{"compound": "Co-Cu compound Co4Cu", "space_group": "I4/m, No. 87", "method": "r²SCAN", "perceptual lightness L*": 82, "color coordinate a*": 2, "CIELAB b* (+ yellow, − blue)": -1, "colour coordinate C* (CIELAB)": 2}
{"compound": "Lu3Se2SF3", "space_group": "R32, No. 155", "method": "r²SCAN", "frequency of the lowest Γ-point optical mode (negative values denote imaginary frequencies) [cm^-1]": 81.87, "average high-frequency dielectric constant": 5.800, "directionally averaged long-wavelength refractive index": 2.408, "optical anisotropy Δn (ne − no)": 0.033}